tetragonal BaTaO2N (P4/mmm), conduction electrons by r2SCAN+SOC (remark: The undoped crystal's own electrons and holes change the coefficient by 10 μV/K or more up to 10¹⁹ per cm³ at 900 K, and the second set's often at heavier doping and lower temperature too. Those values hang on the gap, and on giving electrons and holes the same relaxation time. r2SCAN usually makes a gap too narrow. HSE06 gives these bands a gap of 1.43 eV) -> peak relaxation-time-normalized power factor at 300 K 9.7 ×10¹⁰ W/(m K² s), peak relaxation-time-normalized power factor at 600 K 35 ×10¹⁰ W/(m K² s), peak relaxation-time-normalized power factor at 900 K 67 ×10¹⁰ W/(m K² s)
α-NaOH, conduction electrons by r2SCAN+SOC -> peak relaxation-time-normalized power factor at 300 K 3.0 ×10¹⁰ W/(m K² s), peak relaxation-time-normalized power factor at 600 K 8.2 ×10¹⁰ W/(m K² s), peak relaxation-time-normalized power factor at 900 K 15 ×10¹⁰ W/(m K² s)
orthorhombic CaO2 (Pna21), conduction electrons by HSE06+SOC -> peak relaxation-time-normalized power factor at 300 K 32 ×10¹⁰ W/(m K² s), peak relaxation-time-normalized power factor at 600 K 53 ×10¹⁰ W/(m K² s), peak relaxation-time-normalized power factor at 900 K 59 ×10¹⁰ W/(m K² s)